Crystal; Space group; Case; Theory; Result
NiOsS4; P21/c; -; r2SCAN; "highest magnetic moment on any atom 1.22 μ_B; saturation magnetic polarisation Js 0.00 T; lowest energy among non-FM spin configurations, referenced to FM -84 meV per magnetic atom"
AsNb2Si; P63/mmc; -; PET-OMAD-S (machine-learned potential); V/N 17.2 Å³ per atom
CoGeH2Y; P-6m2; -; r²SCAN+rVV10; "mass per unit volume 6.18 g/cm^3; energy above the lowest-energy combination of other phases 139 meV atom⁻¹; cohesive energy per atom 4.07 eV/atom; DOS at the Fermi level 0.42 per eV per atom"
GeSi3VW; P4mm; -; PBEsol; "c33 438.8 GPa; c44 199.9 GPa; direction-averaged ωp 3.340 eV; ħω_p,ab 3.818 eV; intraband plasma frequency ωp (E ∥ c) 2.074 eV; direction-averaged ρλ 20.57 10⁻¹⁶ Ω m²"
BeCoF6; R-3; -; r²SCAN+U; "highest magnetic moment on any atom 0.88 μ_B; saturation magnetic polarisation Js 0.00 T; lowest energy among non-FM spin configurations, referenced to FM -1 meV per magnetic atom"
hexagonal diamond Si; -; -3% isotropic strain within the (10-10) plane; modified Tersoff (force field); "E(ε) − E(0) 26.53 meV atom⁻¹; mean in-plane stress σ∥ (positive = tensile) -7.322 GPa"
CaF6K2Mg; Fm-3m; -; r2SCAN; V/N 14.7 Å³ per atom
C3Ga4; R-3m; -; PBEsol; formation energy 0.50 eV/atom
LuNbO4; P-4m2; -; HSE06@PBE; computed direct band gap 4.487 eV
N2ScY; P4/nmm; (100) slab, film 6.7 angstroms in thickness; HSE06; computed direct band gap 1.826 eV
2H-SSeW; P63mc; two-dimensional (2D) nanosheet, thickness 1 layer; PBE+D3(BJ); cleavage energy 0.59 J/m^2
NaLiReAl; P4/nmm; no spin; r2SCAN; V/N 18.7 Å³ per atom